r²SCAN+rVV10 run on Ba3O (barium oxide) (Cmme) finished: nearest-neighbour Ba–O distance = 2.48 Å, NN Ba–Ba separation = 3.82 Å
r²SCAN with spin–orbit coupling run on SrCuNb2O6F (I-4m2) (remark: The undoped crystal's own electrons and holes change the coefficient by 10 μV/K or more up to 10²⁰ per cm³ at 300 K, up to 10²¹ at 600 K and up to 10²¹ at 900 K, and the second set's often at heavier doping and lower temperature too. Those values, of which some even have their sign reversed, hang on the gap, and on giving electrons and holes the same relaxation time. r2SCAN usually makes a gap too narrow. HSE06 gives these bands a gap of 1.28 eV; The holes are so heavy that they may hop rather than move in bands, which the calculation assumes) finished: relaxation-time-normalized electrical conductivity of the undoped crystal at 300 K = 0.36 ×10¹⁸ per Ω m s, relaxation-time-normalized electrical conductivity of the undoped crystal at 600 K = 3.8 ×10¹⁸ per Ω m s, relaxation-time-normalized electrical conductivity of the undoped crystal at 900 K = 9.4 ×10¹⁸ per Ω m s
r²SCAN+rVV10 run on Sr4Pd (I4/mmm) finished: interband contribution to ε_2 at 3 eV = 2.7, interband contribution to ε_2 at 5 eV = 1.3
r²SCAN+rVV10 run on TlLaZnSe3 (thallium lanthanum zinc selenide) (Cmcm) finished: electron effective mass = 0.40 m0
r²SCAN+rVV10 run on KAgYCl6 (potassium silver yttrium chloride) (C2) finished: electron effective mass along [010] = 9.2 m0, effective mass m_n* for electrons 2° away from the a axis = 31 m0
r²SCAN+rVV10 run on C18H12ClN2O2Rh (P-1) finished: electron density-of-states effective mass = 4.9 m0, conduction-band effective DOS at 300 K = 2.7e+20 cm⁻³, energy separation to the next conduction band = 0.10 eV, effective mass of a hole (m*_h) = 26 m0, effective hole mass for density of states calculations = 13 m0, valence band effective density of states N_v at 300 K = 1.2e+21 cm⁻³
r²SCAN+rVV10 run on Tl3HBr4 (Pmn21) finished: mean Bader atomic volume of thallium = 31.7 Å^3, mean Bader atomic volume of hydrogen = 3.8 Å^3, mean Bader atomic volume of bromine = 36.3 Å^3
r2SCAN run on intermetallic Sc3PdAu2 (P4/mmm) finished: volume-specific absorption cross-section σ_abs/V of a small sphere in H₂O (400–700 nm) = 29 μm²/μm³, volume-specific absorption cross-section σ_abs/V of a small sphere in H₂O (700–1350 nm) = 7.6 μm²/μm³